DFT results

[r²SCAN+U+rVV10] MnHAsO4·H2O (space group P21): E_hull = 5 meV per atom, volumetric mass density = 3.36 g cm⁻³; vs expt.: MnAsO3(OH)(H2O) (krautite): density 3.31 g/cm³
[r²SCAN+U] Cs2USCl5 (space group I4mm, no. 107): E_hull = 61 meV per atom, volumetric mass density = 3.89 g cm⁻³